Calculated properties

When InLaK2I6 (space group R3) is calculated with r2SCAN+rVV10, the unit cell volume (hexagonal axes) is 1417 Å³ and the number of formula units Z is 3.
We ran r2SCAN on RuCoPaLa4 (space group Cc) and found that its volume of the conventional unit cell (28 atoms) is 789.9 Å³.
When PtCs2Cl3F3 (space group Fmm2) is calculated with PBEsol, the volume of the conventional unit cell (Z = 4) is 922.3 Å³ and the volume per atom is 25.62 Å³.
When C (space group Fd-3m) is calculated with PBE, the unit cell volume is 45.77 Å³ and the number of atoms in the cell is 8.
When AcLaTl2Te2Se2 (space group P2/m) is calculated with r2SCAN, the cell volume V is 295.4 Å³ and the number of formula units Z is 1.
When CSi5 (space group Imm2) is calculated with PET-OMat-S (machine-learned potential), the unit cell volume is 197.9 Å³ and the number of formula units Z is 2.
We ran GFN1-xTB (tight binding) on TaSi3C2Ge2 (space group P3m1) and found that its cell volume is 116.5 Å³ and its number of formula units Z is 1.
We ran r2SCAN on Li2ScTa2N5 (space group C2/m) and found that its cell volume V (20 atoms) is 206.2 Å³.
When Pb2BrF3 (space group P-3m1) is calculated with r2SCAN+rVV10, the unit-cell volume is 113.3 Å³ and the number of atoms in the cell is 6.
We ran r2SCAN+rVV10 on diyttrium triselenide (Y2Se3) (space group Pnma) and found that its cell volume is 487.4 Å³ and its number of atoms in the cell is 20.
We ran r2SCAN on rhombohedral sodium azide and found that its unit cell volume (hexagonal axes, 12 atoms) is 170.8 Å³.
We ran r2SCAN on hafnium germanate (HfGeO4) (space group P-4m2) and found that its volume of the unit cell (Z = 1) is 62.79 Å³ and its volume per atom is 10.47 Å³.
We ran PBEsol on Fe3Mn (space group P4/mmm) and found that its cell volume is 43.00 Å³, its number of formula units Z is 1 and its volume per atom is 10.75 Å³.
When Sn8Ni17Mn7 (space group Fm-3m) is calculated with r2SCAN, the volume of the unit cell is 1731 Å³, the number of atoms in the cell is 128 and the volume per atom is 13.52 Å³.
We ran PET-OMAD-S+D3(BJ) (machine-learned potential) on CdZnTeSe (space group R3m) and found that its unit cell volume (hexagonal axes, 12 atoms) is 324.8 Å³ and its volume per atom is 27.07 Å³.
We ran r2SCAN on MoNb2B6 (space group R-3m) and found that its conventional cell volume (hexagonal axes) is 245.1 Å³ and its number of formula units Z is 3.
When KW2P3 (space group P63/mmc) is calculated with PBE, the conventional cell volume is 217.0 Å³, the number of formula units Z is 2 and the volume per atom is 18.08 Å³.
When Mg4Pd6BiSb (space group C2/m) is calculated with PBEsol, the cell volume V (24 atoms) is 402.9 Å³.
When PbSnNb10 (space group C2/m) is calculated with r2SCAN, the unit cell volume (Z = 2) is 448.5 Å³.
We ran LDA on Zn2CdMgO4 (space group Imm2) (remark: doubtful: the cells may differ in a second way, such as a distortion that only some of them made, so their differences needn't come from the stated change) and found that its unit cell volume is 333.3 Å³ and its number of formula units Z is 4.
When CuNaTe (space group P4/nmm) is calculated with r2SCAN, the volume of the unit cell (6 atoms) is 135.2 Å³.
When Ti3NbAl2 (space group P-3m1) is calculated with r2SCAN, the unit-cell volume is 99.36 Å³, the number of atoms in the cell is 6 and the volume per atom is 16.56 Å³.
We ran r2SCAN on Rh2NbSn (space group I4/mmm) and found that its cell volume (8 atoms) is 129.0 Å³ and its volume per atom is 16.13 Å³.
We ran r2SCAN+rVV10 on skutterudite Ir2Sn3Te3 and found that its volume of the unit cell (hexagonal axes, Z = 12) is 2465 Å³.
We ran MACE-MPA-0 (machine-learned potential) on WVO5 (space group Amm2) and found that its unit cell volume is 187.0 Å³ and its number of formula units Z is 2.
We ran PBEsol on AuInGeS4 (space group I-4) and found that its unit cell volume is 326.4 Å³ and its number of atoms in the cell is 14.
When TiRu2Nb (space group Fm-3m) is calculated with r2SCAN, the unit-cell volume is 241.7 Å³ and the number of atoms in the cell is 16.
We ran r2SCAN on TaScB3 (space group Cmcm) and found that its volume of the conventional unit cell (Z = 4) is 208.4 Å³.
We ran PBE+D3 on AlGaIn2S6 (space group P-6m2) and found that its unit cell volume is 211.7 Å³, its number of atoms in the cell is 10 and its volume per atom is 21.17 Å³.
We ran r2SCAN+rVV10 on DyScSb (space group P4/nmm) and found that its conventional cell volume is 151.2 Å³, its number of formula units Z is 2 and its volume per atom is 25.20 Å³.
When Hf3ZrN4 (space group Cmmm) is calculated with LDA, the volume of the conventional unit cell is 179.9 Å³ and the number of atoms in the cell is 16.
We ran PBE on GaScO3 (space group R3c) and found that its cell volume (hexagonal axes) is 330.7 Å³ and its number of formula units Z is 6.